First-principles data

## Cs₂Sr₂USe₆ [C2/m, no. 12]
r2SCAN+rVV10 results
unit-cell volume: 814.0 Å³
number of formula units Z: 2
volume per atom: 37.00 Å³

## Yb [Fm-3m]
optB86b-vdW results
unit-cell volume: 132.5 Å³
number of atoms in the cell: 4

## MnHgSSe [R3m, no. 160]
DFT (LDA) results
remark: not the ground state
unit-cell volume (hexagonal axes, 12 atoms): 285.6 Å³
volume per atom: 23.80 Å³

## BaMgAu₂Sn [I-4m2, no. 119]
DFT-HSE06 results
unit-cell volume: 257.4 Å³
number of formula units Z: 2
volume per atom: 25.73 Å³

## Al2ZrO5 [Cmcm]
DFT-PBEsol results
unit-cell volume: 356.3 Å³
number of atoms in the cell: 32
volume per atom: 11.13 Å³

## Al3AsP2 [Cmc21]
GFN1-xTB (tight binding) results
unit-cell volume (Z = 4): 513.9 Å³
volume per atom: 21.41 Å³

## YMoGe [Pnma, no. 62]
DFT-r2SCAN results
unit-cell volume: 237.7 Å³
number of formula units Z: 4

## Cs₂Mn₃F₁₂ [Cm, no. 8]
r2SCAN+U results
unit-cell volume: 648.0 Å³
number of formula units Z: 2
volume per atom: 19.06 Å³

## BaCaPd₄Bi₄ [I4/mmm, no. 139]
PET-OMAD-S (machine-learned potential) results
unit-cell volume: 508.2 Å³
number of formula units Z: 2

## Ca₃LaPt₄ [P4/mmm, no. 123]
DFT-r2SCAN results
unit-cell volume: 174.0 Å³
number of atoms in the cell: 8

## CuHfNS [R-3m, no. 166]
r2SCAN+D3(BJ)-ATM results
unit-cell volume (hexagonal axes, Z = 6): 333.1 Å³

## MoNiGe [Pnma, no. 62]
DFT-PBEsol results
unit-cell volume: 158.7 Å³
number of formula units Z: 4
volume per atom: 13.22 Å³

## Mg₂Cd₃In₃ [P1, no. 1]
DFT-PBEsol results
unit-cell volume: 178.0 Å³
number of formula units Z: 1

## ScAgZnAl [F-43m, no. 216]
DFT (LDA) results
unit-cell volume (16 atoms): 255.7 Å³

## NiSi2 [I4/mcm]
PET-OMat-S (machine-learned potential) results
unit-cell volume: 150.4 Å³
number of atoms in the cell: 12
volume per atom: 12.53 Å³

## CsPbPSe₄ [Pnma, no. 62]
r2SCAN+rVV10 results
unit-cell volume: 870.0 Å³
number of formula units Z: 4

## Pb₂CdO₂Br₂ [C2/m, no. 12]
r2SCAN+rVV10 results
unit-cell volume (14 atoms): 319.9 Å³

## CdHgSeTe [R3m, no. 160]
DFT-PBE results
unit-cell volume (hexagonal axes): 399.0 Å³
number of formula units Z: 3

## Cu₈Ru [I4/mmm, no. 139]
r2SCAN+SOC results
unit-cell volume (18 atoms): 211.6 Å³

## PuCrH₉ [P-6m2, no. 187]
DFT-r2SCAN results
unit-cell volume: 76.12 Å³
number of formula units Z: 1

## CsSeS [C2/c, no. 15]
r2SCAN+rVV10 results
unit-cell volume (Z = 8): 872.6 Å³

## TlSe-type TlInTe₂
HSEsol results
unit-cell volume: 510.6 Å³
number of formula units Z: 4
volume per atom: 31.91 Å³

## Sr2Pd [I4/mcm]
r2SCAN+D3(BJ)-ATM results
unit-cell volume (Z = 4): 396.1 Å³

## TiTaCu₂ [P-6m2, no. 187]
DFT-HSE06 results
unit-cell volume (Z = 1): 60.42 Å³
volume per atom: 15.11 Å³

## Sc2GaN3 [P-3m1]
DFT-PBE results
unit-cell volume: 65.66 Å³
number of atoms in the cell: 6

## Ca₂Pt₂Cu [Immm, no. 71]
DFT-r2SCAN results
unit-cell volume (10 atoms): 203.0 Å³
volume per atom: 20.30 Å³

## Pb2GeTe2F2 [P-4m2]
BLYP results
unit-cell volume: 199.6 Å³
number of atoms in the cell: 7

## Ta₃Rh₅ [Cmmm, no. 65]
PET-OMat-S (machine-learned potential) results
unit-cell volume (16 atoms): 247.7 Å³
volume per atom: 15.48 Å³

## ScTi₂InN [P4/mmm, no. 123]
DFT-r2SCAN results
unit-cell volume: 78.30 Å³
number of formula units Z: 1

## LaTa₅N₄ [C2/m, no. 12]
DFT-r2SCAN results
unit-cell volume: 1784 Å³
number of formula units Z: 12
volume per atom: 14.87 Å³

## Au₂S₃I [R-3m, no. 166]
DFT-PBEsol results
unit-cell volume (hexagonal axes, 36 atoms): 846.3 Å³
volume per atom: 23.51 Å³

## pyrite-type NiSe₂ [Pa-3, no. 205]
OFR2 results
unit-cell volume (12 atoms): 201.4 Å³